First-principles data

According to DFT (r2SCAN), Ba4Ta2O9 (P63/m) has a (s11 + s12) at T = 0 K of 6.77 1/TPa, a compliance coefficient S13 (0 K) of -3.72 1/TPa and a compliance coefficient S33 (0 K) of 13.9 1/TPa. At the r2SCAN+U level, PtNiSr3O6 (R-3c) shows a (s11 + s12) at T = 0 K of 4.19 1/TPa, a compliance coefficient S13 (0 K) of -1.16 1/TPa and a compliance coefficient S33 (0 K) of 4.74 1/TPa. At the DFT (r2SCAN) level, ZnBa2Ge2OS6 (P-421m) shows a (s11 + s12) at T = 0 K of 11.2 1/TPa, a compliance coefficient S13 (0 K) of -4.35 1/TPa and a compliance coefficient S33 (0 K) of 17.3 1/TPa. At the DFT (r2SCAN) level, CaCdGe (P-62m) shows a (s11 + s12) at T = 0 K of 9.01 1/TPa, a compliance coefficient S13 (0 K) of -2.86 1/TPa and a compliance coefficient S33 (0 K) of 11.8 1/TPa. According to r2SCAN+U, V4SrO9 (P4/n) has a (s11 + s12) at T = 0 K of 5.26 1/TPa, a compliance coefficient S13 (0 K) of -4.67 1/TPa and a compliance coefficient S33 (0 K) of 36.6 1/TPa. At the DFT (r2SCAN) level, Ni2Hf3Si3 (Cmcm) shows a compliance coefficient S11 (0 K) of 4.78 1/TPa, a compliance coefficient S22 (0 K) of 5.88 1/TPa, a compliance coefficient S33 (0 K) of 3.87 1/TPa, a compliance coefficient S12 (0 K) of -2.43 1/TPa, a compliance coefficient S13 (0 K) of -0.49 1/TPa and a compliance coefficient S23 (0 K) of -1.49 1/TPa.